Calculations on Hf2SnS4Te2 in Cm with LDA (remark: doubtful: it includes the strain energy of another functional's geometry) yield a ΔEf of -1.0 eV per atom.
With LDA, we obtain for HfPtS3Se in Pm a ΔEf of -1.0 eV per atom.
With PET-MAD-S 1.6 (machine-learned potential), we obtain for Cu8In in Immm a ΔEf of 0.0 eV per atom.
Calculations on TaNbMo2C3 in R3m with HSE06 yield a ΔEf of -0.3 eV per atom.
With PBEsol, we obtain for In2B2P3As in R3m a ΔEf of 0.2 eV per atom.
With optB86b-vdW, we obtain for pyrochlore Nd2Zr2O7 a ΔEf of -3.6 eV per atom. In experiments on it, the formation enthalpy is -967.24 kcal/mol (298 K).
Calculations on Cs4CuO2 in C2/m with r2SCAN+rVV10 yield a ΔEf of -1.0 eV per atom.
With r2SCAN+U, we obtain for CoNb2O6 in C2/m a ΔEf of -2.6 eV per atom.
With r²SCAN, we obtain for Pt5Ge2 in P4/mmm a ΔEf of -0.3 eV per atom.
Calculations on CuAl2Si in P63/mmc with r²SCAN yield a ΔEf of 0.2 eV per atom.
Calculations on HgIn4P4Se in R3m with r²SCAN yield a ΔEf of -0.4 eV per atom.
With PBEsol, we obtain for BiNbO4 in Pbcn a ΔEf of -2.2 eV per atom.
With r2SCAN+rVV10, we obtain for Pd3Au3Te8 in R-3m a ΔEf of -0.2 eV per atom.
Calculations on Rb3ZnF6 in I4/m with r²SCAN yield a ΔEf of -2.6 eV per atom.
With rVV10, we obtain for PbHg3STe3 in R3m (remark: doubtful: it includes the strain energy of another functional's geometry) a ΔEf of -0.1 eV per atom.
With RPA@r2SCAN, we obtain for Hf3Te2 in I4/mmm a ΔEf of -0.7 eV per atom.
With r2SCAN+rVV10, we obtain for AgCd2InS4 in I-42m a ΔEf of -0.7 eV per atom.
With r2SCAN+rVV10, we obtain for Cs3SrCd2Br9 in P-3m1 a ΔEf of -1.7 eV per atom.
Calculations on SrMg2InGe in I4mm with r²SCAN yield a ΔEf of -0.5 eV per atom.
Calculations on RhPt4Cu7 in P-3m1 with r²SCAN yield a ΔEf of -0.1 eV per atom.
Calculations on La2Pt7Ga12 in P-6 with r²SCAN yield a ΔEf of -0.8 eV per atom.
Calculations on Tl2MgNpSe4 in P2/m with r2SCAN+rVV10 yield a ΔEf of -1.2 eV per atom.
With OFR2, we obtain for BaP2B2O7 in R-3m (remark: doubtful: it includes the strain energy of another functional's geometry) a ΔEf of -2.3 eV per atom.
Calculations on CaAl2Si2-type BaCd2As2 with r2SCAN+rVV10 yield a ΔEf of -0.8 eV per atom.